W2SiS6 in Aem2 / r²SCAN+rVV10 / unit cell volume 821.5 Å³ / number of atoms in the cell 36 / volume per atom 22.82 Å³
Ba-Pt-Ga compound BaPt4Ga in F-43m / SCAN+rVV10 / cell volume V (Z = 4) 445.9 Å³
C8H9FN2O3 in P-1 / r²SCAN+D4 / unit-cell volume 406.5 Å³ / number of atoms in the cell 46
TiCCl4F4 in P-1 / r²SCAN+D4 / unit cell volume 396.8 Å³ / number of atoms in the cell 20
rubidium lithium actinium antimonide RbLi2AcSb2 in C2/m / r2SCAN meta-GGA / conventional cell volume (Z = 2) 387.1 Å³
Al3BAs4 in P-43m / PBEsol+D3 / cell volume 163.3 Å³ / number of formula units Z 1
MnFe4Co2Pd in I4/mmm / r2SCAN meta-GGA / volume of the unit cell 198.2 Å³ / number of atoms in the cell 16
SnAsO3 in Fm-3m / DFT (PBEsol) / cell volume V 487.4 Å³ / number of atoms in the cell 40
La-Cu-Zn-Sn compound La2Cu3ZnSn4 in P-4m2 / DFT (PBEsol) / cell volume V (Z = 1) 211.8 Å³
Ca-Lu-Au compound CaLuAu2 in Fm-3m / r2SCAN meta-GGA / cell volume 354.2 Å³ / number of formula units Z 4
YGa2 in P6/mmm / r2SCAN meta-GGA / unit cell volume 62.46 Å³ / number of formula units Z 1
indium vanadium oxide InVO4 in Cmcm / r²SCAN+rVV10 / volume of the conventional unit cell 320.2 Å³ / number of formula units Z 4 / volume per atom 13.34 Å³